{"compound": "NaAu4Zn2", "space_group": "I4/mmm", "method": "PBEsol, harmonic", "ratio of upper to lower edge frequency of the lowest phonon band gap (PBEsol, 1 if no gap)": 1.07, "PBEsol zero-point energy [meV/atom]": 20.4, "vibrational entropy at 298 K (PBEsol) [J/(mol K)]": 311.5}
{"compound": "NbRh", "space_group": "P4/mmm", "method": "PBEsol, harmonic", "ratio of upper to lower edge frequency of the lowest phonon band gap (PBEsol, 1 if no gap)": 1, "PBEsol zero-point energy [meV/atom]": 28.7, "vibrational entropy at 298 K (PBEsol) [J/(mol K)]": 69.8}